Computed values

| Crystal | Space group | System | Method | Remark | Result |
|---|---|---|---|---|---|
| YTe2 | P4/nmm | - | r2SCAN | doubtful | near-Fermi-level density of states (DOS, window half-width ≈ 0.4 eV) 0.158 states/eV per atom |
| Zr2Be2Zn | Cmmm | - | r2SCAN | - | average QTAIM charge of Zr 1.18 e; average QTAIM charge of Zn -1.15 e |
| URuB<sub>4</sub> | Cmmm | - | MS-B86bl | - | mean atomic volume 10 Å3/atom |
| Cs2LaCeS4 | P-3m1 | - | r2SCAN+rVV10 | - | depth of the other spin channel's band edge below the valence band maximum 2.08 eV; absolute difference between majority- and minority-spin CBM energies 0.06 eV |
| ScCuSi | Pnma | - | r2SCAN | - | reflectance at 450 nm 45 %; reflectance at 550 nm 50 %; reflectance at 633 nm 51 %; reflectance at 650 nm 52 % |
| Bi<sub>6</sub>ZnO<sub>8</sub>(SO<sub>4</sub>)<sub>2</sub> | C2 | - | r2SCAN | - | largest component of the Pockels tensor 2.44 pm/V; max. electro-optic FOM (n³r) 23.6 pm/V; maximum electro-optic figure of merit n³r/ε (ε along the field) 0.96 pm/V |
| Sn<sub>3</sub>GeO<sub>8</sub> | Immm | point defect O<sub>i</sub>, in the growth limit that most favours this defect | r2SCAN with HSE06 band edges | - | defect formation energy with E<sub>F</sub> halfway between the VBM and CBM 3.58 eV |
| MnSbSe<sub>4</sub> | P2/m | - | r2SCAN+rVV10 | - | calculated band-gap energy (incl. SOC) 0.00 eV |
| (110)-oriented Mg<sub>2</sub>RuH<sub>6</sub> surface | Fm-3m | outermost layer half a layer of H, subsurface Mg<sub>2</sub>RuH<sub>2</sub>, from the bulk band edges | HSE06 | - | E<sub>vac</sub> − E<sub>VBM</sub> 7.1 eV |
| Sb<sub>2</sub>GeO<sub>5</sub> | Cmc2<sub>1</sub> | - | r2SCAN+D3(BJ) | - | mean high-frequency relative permittivity 4.562; direction-averaged n(0) 2.136 |
| CsRb2AsBr6 | P21/c | - | r2SCAN+rVV10 | - | V<sub>zz</sub>(Cs) 5.33 ×10²¹ V/m²; quadrupole asymmetry parameter for cesium 0.84; absolute value of the nuclear quadrupole coupling constant of cesium 0.442 MHz; highest NQR transition frequency for Cs 0.088 MHz; V<sub>zz</sub>(Rb) 2.93 ×10²¹ V/m²; quadrupole asymmetry parameter for rubidium 0.47 |
| TiIrP | F-43m | at 2 GPa | HSE06 | - | calculated E<sub>gap</sub> 1.8 eV |
| Sr<sub>6</sub>AlIr<sub>2</sub>O<sub>12</sub> | C2/m | - | r2SCAN | - | Sr 4d PDOS at E<sub>F</sub> (states/eV/Sr atom) 0.010; Al 3p PDOS at E<sub>F</sub> (states/eV/Al atom) 0.002; Ir 5d PDOS at E<sub>F</sub> (states/eV/Ir atom) 0.33; O 2p PDOS at E<sub>F</sub> (states/eV/O atom) 0.036 |
| SrPt<sub>2</sub>P<sub>2</sub> | P4/nmm | - | r2SCAN | - | Sr 4d PDOS at E<sub>F</sub> (states/eV/Sr atom) 0.42; Pt 5d PDOS at E<sub>F</sub> (states/eV/Pt atom) 0.60; P 3p PDOS at E<sub>F</sub> (states/eV/P atom) 0.58 |
| Sc<sub>3</sub>Ni<sub>4</sub>Ge<sub>2</sub>Si<sub>2</sub> | Immm | - | r2SCAN | - | 400–700 nm absorption cross section per volume of a sphere in water in the small-particle limit 15 μm²/μm³; 700–1350 nm absorption cross section per volume of a sphere in water in the small-particle limit 4.5 μm²/μm³ |
| SrInGaAs<sub>2</sub> | P6<sub>3</sub>mc | - | r2SCAN with the gap of HSE06, with independent particles | - | k (film, λ = 365 nm) 2.42; index of refraction of the film at 365 nm 4.11 |
| RbNa<sub>2</sub>Ge<sub>2</sub>Br<sub>7</sub> | Imm2 | - | r2SCAN+rVV10 | - | E<sub>form</sub> -1.2 eV atom⁻¹ |
| chalcopyrite ZnGeSb2 | I-42d | +3% biaxial strain in the (001) plane | PET-OMAD-S (machine-learned potential) | - | softest optical mode frequency at q = 0 (negative if unstable) 52.40 cm^-1 |
| CsLi<sub>2</sub>AcBi<sub>2</sub> | P-3m1 | - | r2SCAN+rVV10 | - | ΔE<sub>hull</sub> 0.0 meV/atom; cohesion energy 3.01 eV atom⁻¹; ρ<sub>calc</sub> 6.29 g/cm³; formation energy per atom including spin-orbit coupling -0.838 eV atom⁻¹ |
| Sc<sub>6</sub>FeS<sub>2</sub> | P-62m | - | r2SCAN with spin–orbit coupling | - | spin magnetisation 0.12 T |
| Cd<sub>2</sub>Al<sub>2</sub>Te<sub>5</sub> | P-3m1 | - | r2SCAN+D3(BJ) | - | mean atomic volume 31 Å3/atom |
| orthorhombic PbZrO<sub>3</sub> | - | point defect Tl<sub>Pb</sub>, Wyckoff site 4h, x = 0.19, y = 0.12, z = 0.5, growth conditions giving the lowest defect formation energy | r2SCAN with HSE06 band edges | - | E<sub>f</sub>(q = +1, E<sub>F</sub> = E<sub>VBM</sub>) -0.31 eV; E<sub>f</sub>(q = -1, E<sub>F</sub> = E<sub>VBM</sub>) 1.68 eV |
| Ti<sub>5</sub>VAg<sub>8</sub> | Cmmm | (001) in-plane biaxial strain of +2.4% | BEEF-vdW | not the ground state | near-Fermi-level density of states (DOS, window half-width ≈ 0.4 eV) 0.783 states/eV per atom; spin polarization near E<sub>F</sub> 13.11 %; maximum spin magnetic moment on a single atom 2.245 Bohr magnetons |
| Sn<sub>2</sub>GeSi | P-4m2 | under 4 GPa | HSE06 | - | calculated direct gap E<sub>g</sub>,dir 0.936 eV |